According to GGA-PBEsol, Sc2Al2AsS3 (Imm2, orthorhombic) has a unit-cell volume of 282.4 Å³ and a number of formula units Z of 2.